Computed values

sulvanite-type Cu₃VTe₄ (P-43m) by AMSET without the carriers' screening of phonons (r2SCAN's bands fitted to HSE06's, with spin-orbit coupling) -> fraction of electron scattering due to polar phonons in the pure crystal at 600 K 92 %, thermoelectric power factor (PF) anisotropy ratio, best/worst axis, with electron doping optimised for the best axis (AMSET, T = 600 K) 1.0, AMSET power factor at 600 K and optimal electron doping along the most favourable axis 55.4 μW/(cm K²), σ (AMSET, ne = 10¹⁹ cm⁻³, T = 600 K) 37 S/cm, electron mobility at n = 10¹⁹ cm⁻³ and 600 K (AMSET) 23 cm²/Vs